{"formula": "CoIrLi2Si2Ti2", "sg": "P-4m2", "xc": "r2SCAN meta-GGA", "E_hull [meV/atom]": 10, "crystal binding energy relative to isolated atoms [eV/atom]": 4.96, "density ρ [g cm⁻³]": 6.97, "formation energy E_f calculated with spin–orbit coupling (SOC) [eV/atom]": -0.740}
{"formula": "NpRa2S4", "sg": "Pbam", "xc": "r2SCAN+rVV10", "E_hull [meV/atom]": 48, "crystal binding energy relative to isolated atoms [eV/atom]": 5.06, "density ρ [g cm⁻³]": 6.27, "formation energy E_f calculated with spin–orbit coupling (SOC) [eV/atom]": -2.140}
{"formula": "C8H20ClCrNO3", "sg": "C2", "xc": "r2SCAN+rVV10", "E_hull [meV/atom]": 167, "crystal binding energy relative to isolated atoms [eV/atom]": 4.14, "density ρ [g cm⁻³]": 1.56}
{"formula": "CuS2Y", "sg": "R-3m", "xc": "r2SCAN+rVV10", "E_hull [meV/atom]": 137, "crystal binding energy relative to isolated atoms [eV/atom]": 5.15, "density ρ [g cm⁻³]": 3.58}
{"formula": "Na2TlVCl6", "sg": "P1", "xc": "r2SCAN+U+rVV10", "E_hull [meV/atom]": 50, "density ρ [g cm⁻³]": 3.36, "formation energy E_f calculated with spin–orbit coupling (SOC) [eV/atom]": -1.618}
{"formula": "C6H6Au2N4Sn", "sg": "C2/c", "xc": "r2SCAN+rVV10", "E_hull [meV/atom]": 332, "crystal binding energy relative to isolated atoms [eV/atom]": 4.62, "density ρ [g cm⁻³]": 3.73, "formation energy E_f calculated with spin–orbit coupling (SOC) [eV/atom]": 0.152}
{"formula": "CsKSe2SiTe", "sg": "P-1", "xc": "r2SCAN+rVV10", "E_hull [meV/atom]": 21, "crystal binding energy relative to isolated atoms [eV/atom]": 3.43, "density ρ [g cm⁻³]": 3.78, "formation energy E_f calculated with spin–orbit coupling (SOC) [eV/atom]": -1.025}
{"formula": "CdNp3O12Rb4", "sg": "Im-3m", "xc": "r2SCAN meta-GGA", "E_hull [meV/atom]": 0.0, "crystal binding energy relative to isolated atoms [eV/atom]": 5.23, "density ρ [g cm⁻³]": 7.13, "formation energy E_f calculated with spin–orbit coupling (SOC) [eV/atom]": -2.705}
{"formula": "Cs2NpO2Se2", "sg": "C2/m", "xc": "r2SCAN+rVV10", "E_hull [meV/atom]": 105, "crystal binding energy relative to isolated atoms [eV/atom]": 4.67, "density ρ [g cm⁻³]": 5.70, "formation energy E_f calculated with spin–orbit coupling (SOC) [eV/atom]": -2.178}
{"formula": "FeHLiO7P2", "sg": "P-1", "xc": "r2SCAN+U", "E_hull [meV/atom]": 16, "density ρ [g cm⁻³]": 3.13}
{"formula": "KLaPb2Se4", "sg": "P2/m", "xc": "r2SCAN+rVV10", "E_hull [meV/atom]": 57, "crystal binding energy relative to isolated atoms [eV/atom]": 4.10, "density ρ [g cm⁻³]": 6.31, "formation energy E_f calculated with spin–orbit coupling (SOC) [eV/atom]": -1.267}
{"formula": "strontium iodide", "sg": "Pnma", "xc": "r2SCAN+rVV10", "E_hull [meV/atom]": 0.0, "crystal binding energy relative to isolated atoms [eV/atom]": 3.56, "density ρ [g cm⁻³]": 4.47, "formation energy E_f calculated with spin–orbit coupling (SOC) [eV/atom]": -1.926, "measured": "SrI2 (Pbca): cohesive energy = 224.2 kcal/mol, density = 4.549 g/cm³ (298 K), formation enthalpy = -136.1 kcal/mol, or -1.967 eV/atom (298 K)"}
{"formula": "CuDy3S7Sn", "sg": "P63", "xc": "r2SCAN meta-GGA", "remark": "4f levels left out", "E_hull [meV/atom]": 11, "density ρ [g cm⁻³]": 5.82, "formation energy E_f calculated with spin–orbit coupling (SOC) [eV/atom]": -1.662, "measured": "density = 5.9 g/cm³ (hexagonal, calculated from X-ray cell)"}
{"formula": "Cl2O3SiSr2", "sg": "I4/m", "xc": "r2SCAN meta-GGA", "E_hull [meV/atom]": 0.0, "crystal binding energy relative to isolated atoms [eV/atom]": 5.55, "density ρ [g cm⁻³]": 3.58}
{"formula": "Tl2CePuSe4", "sg": "P2/m", "xc": "r2SCAN+rVV10", "E_hull [meV/atom]": 0.0, "crystal binding energy relative to isolated atoms [eV/atom]": 4.43, "density ρ [g cm⁻³]": 7.56}
{"formula": "C16H15N5O", "sg": "P-1", "xc": "r2SCAN+rVV10", "E_hull [meV/atom]": 256, "crystal binding energy relative to isolated atoms [eV/atom]": 5.02, "density ρ [g cm⁻³]": 1.45}
{"formula": "Na2LaAcSe4", "sg": "P2/m", "xc": "r2SCAN+rVV10", "E_hull [meV/atom]": 3, "crystal binding energy relative to isolated atoms [eV/atom]": 4.65, "density ρ [g cm⁻³]": 5.21, "formation energy E_f calculated with spin–orbit coupling (SOC) [eV/atom]": -2.002}
{"formula": "AgAsCa", "sg": "P4/nmm", "xc": "r2SCAN meta-GGA", "E_hull [meV/atom]": 51, "crystal binding energy relative to isolated atoms [eV/atom]": 3.46, "density ρ [g cm⁻³]": 5.63}
{"formula": "Au3ClCs6F2", "sg": "C2/m", "xc": "r2SCAN+rVV10", "E_hull [meV/atom]": 81, "crystal binding energy relative to isolated atoms [eV/atom]": 3.04, "density ρ [g cm⁻³]": 5.63, "formation energy E_f calculated with spin–orbit coupling (SOC) [eV/atom]": -1.414}
{"formula": "AcLa2O8Pu", "sg": "P2/m", "xc": "r2SCAN+U", "E_hull [meV/atom]": 72, "density ρ [g cm⁻³]": 7.97}
{"formula": "O12Sb4Zr", "sg": "I4/mmm", "xc": "r2SCAN meta-GGA", "E_hull [meV/atom]": 74, "crystal binding energy relative to isolated atoms [eV/atom]": 4.69, "density ρ [g cm⁻³]": 5.86, "formation energy E_f calculated with spin–orbit coupling (SOC) [eV/atom]": -1.742}
{"formula": "O11P3V2", "sg": "P-1", "xc": "r2SCAN+U", "E_hull [meV/atom]": 8, "density ρ [g cm⁻³]": 3.12}
{"formula": "ordered ThTa0.5Nb0.5N3", "sg": "P21/c", "xc": "r2SCAN meta-GGA", "E_hull [meV/atom]": 6, "crystal binding energy relative to isolated atoms [eV/atom]": 7.15, "density ρ [g cm⁻³]": 10.4, "formation energy E_f calculated with spin–orbit coupling (SOC) [eV/atom]": -1.647}
{"formula": "antifluorite Br6H8N2Te", "xc": "r2SCAN+rVV10", "E_hull [meV/atom]": 0.0, "crystal binding energy relative to isolated atoms [eV/atom]": 2.89, "density ρ [g cm⁻³]": 3.55, "formation energy E_f calculated with spin–orbit coupling (SOC) [eV/atom]": -0.549}